First-principles data

compound & symmetry & system & functional & result \\
\hline
Sr3CaGe2 & Ibam & - & HSE06 & calculated E$_{g}$^dir 0.82 eV; calculated band gap in the presence of spin-orbit coupling 0.76 eV \\
Ca2SrWO6 & C2/m & - & r²SCAN & mass per unit volume 5.298 g/cm3; mean NN distance 2.055 angstrom; a-axis length 9.886 angstrom; b lattice parameter 5.827 angstrom; c-axis length 5.754 angstrom; lattice parameter β (conventional cell) 122.2 deg \\
Mn$_{2}$Fe$_{3}$Al$_{3}$ & Immm, #71 & - & r²SCAN & modulus of elasticity in shear 47 GPa; Young's modulus 126 GPa \\
LaIrAl$_{3}$(100) surface & I4mm, #107 & 10.7 Å thick film & r²SCAN & density of states within about 0.2 eV of the Fermi energy 0.681 states/eV per atom \\